* ScRu2Ga2 (P4/mbm): r2SCAN volume of the unit cell (Z = 2) 151.3 Å³
* ScSe5 (Cmcm): rev-vdW-DF2 cell volume (24 atoms) 616.2 Å³
* Pt2NiZn (I4/mmm): MACE-MPA-0 (machine-learned potential) cell volume V 111.6 Å³, number of formula units Z 2, volume per atom 13.95 Å³
* Nb2MoRh (P4/mmm): r2SCAN unit cell volume (Z = 1) 65.16 Å³, volume per atom 16.29 Å³
* ScIrCoAl (F-43m): LDA unit-cell volume 216.5 Å³, number of formula units Z 4
* SbBN2 (Pmmn): PBE unit-cell volume 97.06 Å³, number of formula units Z 2
* SrCaSn2O6 (P4/mmm): r2SCAN volume of the unit cell 131.7 Å³, number of formula units Z 1
* KOH (potassium hydroxide) (P21/c): HSE06 unit-cell volume 170.0 Å³, number of atoms in the cell 12
* K3AuCl2 (I4/mmm): r2SCAN+rVV10 cell volume V (12 atoms) 384.6 Å³, volume per atom 32.05 Å³
* Ca8Pt2Bi (C2/m): r2SCAN unit cell volume (Z = 2) 684.6 Å³
* Y3SiN (Cmcm): PBEsol conventional cell volume 403.2 Å³, number of formula units Z 4, volume per atom 20.16 Å³
* C30H14F10 (P-1): r2SCAN+rVV10 volume of the unit cell 541.1 Å³, number of atoms in the cell 54
* MgZn3Zr4Bi4 (I4mm): PBEsol conventional cell volume 540.5 Å³, number of formula units Z 2, volume per atom 22.52 Å³
* Cd2HgS3 (Imm2): PET-OMAD-S (machine-learned potential) unit cell volume 299.0 Å³, number of atoms in the cell 12, volume per atom 24.92 Å³
* CuMgGe2O6 (C2/c): r2SCAN unit cell volume (Z = 4) 440.8 Å³, volume per atom 11.02 Å³
* La2Mg5Si3 (P4mm): PBEsol cell volume V 222.5 Å³, number of formula units Z 1